First-principles data

- CaKNaS4Si (I212121): Boltzmann equation in r2SCAN fraction of the phonon thermal conductivity carried by interband tunneling at room temperature (r2SCAN BTE) 15.94 %, κph anisotropy ratio (max/min, 300 K, r2SCAN-BTE) 1.19, lattice contribution to the thermal conductivity along the least conducting axis at room temperature, calculated by solving the BTE with the r²SCAN functional 1.35 W/m-K, r2SCAN Boltzmann-equation mean phonon linewidth relative to frequency at room temperature 2.23 %, Tr(κL)/3 (r2SCAN, T = 300 K) 1.48 W/m-K
- N2SrTi (P4/nmm): Boltzmann equation in r2SCAN fraction of the phonon thermal conductivity carried by interband tunneling at room temperature (r2SCAN BTE) 1.78 %, κph anisotropy ratio (max/min, 300 K, r2SCAN-BTE) 1.17, lattice contribution to the thermal conductivity along the least conducting axis at room temperature, calculated by solving the BTE with the r²SCAN functional 9.65 W/m-K, r2SCAN Boltzmann-equation mean phonon linewidth relative to frequency at room temperature 1.51 %, direction-averaged lattice contribution to the thermal conductivity at room temperature from Boltzmann transport theory at the r2SCAN level 10.77 W/m-K
- As2CaMn2 (P-3m1): Boltzmann equation in r2SCAN fraction of the phonon thermal conductivity carried by interband tunneling at room temperature (r2SCAN BTE) 1.15 %, r2SCAN Boltzmann-equation mean phonon linewidth relative to frequency at room temperature 0.84 %
- CdBe4Te5 (I-4m2): Boltzmann equation in r2SCAN+rVV10 fraction of the phonon thermal conductivity carried by interband tunneling at room temperature (r2SCAN BTE) 0.76 %, κph anisotropy ratio (max/min, 300 K, r2SCAN-BTE) 2.66, lattice contribution to the thermal conductivity along the least conducting axis at room temperature, calculated by solving the BTE with the r²SCAN functional 5.11 W/m-K, r2SCAN Boltzmann-equation mean phonon linewidth relative to frequency at room temperature 0.65 %, isotropically averaged lattice contribution to the thermal conductivity at room temperature (vdW-corrected r2SCAN) 10.8 W/m-K
- Cu2CdSiTe2Se2 (Fmm2): Boltzmann equation in r2SCAN+rVV10 fraction of the phonon thermal conductivity carried by interband tunneling at room temperature (r2SCAN BTE) 3.27 %, κph anisotropy ratio (max/min, 300 K, r2SCAN-BTE) 1.23, lattice contribution to the thermal conductivity along the least conducting axis at room temperature, calculated by solving the BTE with the r²SCAN functional 2.79 W/m-K, r2SCAN Boltzmann-equation mean phonon linewidth relative to frequency at room temperature 2.83 %, direction-averaged lattice contribution to the thermal conductivity at room temperature from Boltzmann transport theory at the r2SCAN level 3.19 W/m-K
- Mg2N2Sr (P-3m1): Boltzmann equation in r2SCAN fraction of the phonon thermal conductivity carried by interband tunneling at room temperature (r2SCAN BTE) 2.00 %, κph anisotropy ratio (max/min, 300 K, r2SCAN-BTE) 1.51, smallest principal value of the lattice thermal conductivity tensor at room temperature calculated with the r²SCAN functional 7.96 W/m-K, r2SCAN Boltzmann-equation mean phonon linewidth relative to frequency at room temperature 1.60 %, direction-averaged lattice contribution to the thermal conductivity at room temperature from Boltzmann transport theory at the r2SCAN level 10.69 W/m-K
- GaAl3N4 (Cm): Boltzmann equation in r2SCAN fraction of the phonon thermal conductivity carried by interband tunneling at room temperature (r2SCAN BTE) 0.07 %, κph anisotropy ratio (max/min, 300 K, r2SCAN-BTE) 1.41, lattice contribution to the thermal conductivity along the least conducting axis at room temperature, calculated by solving the BTE with the r²SCAN functional 122.75 W/m-K, r2SCAN average phonon linewidth-to-frequency ratio at room temperature 0.3 %, direction-averaged lattice contribution to the thermal conductivity at room temperature from Boltzmann transport theory at the r2SCAN level 145.45 W/m-K
- As3In5Se3 (Pmm2): Boltzmann equation in r2SCAN+rVV10 fraction of the phonon thermal conductivity carried by interband tunneling at room temperature (r2SCAN BTE) 3.00 %, r2SCAN Boltzmann-equation mean phonon linewidth relative to frequency at room temperature 1.40 %, isotropically averaged lattice contribution to the thermal conductivity at room temperature (vdW-corrected r2SCAN) 3.2 W/m-K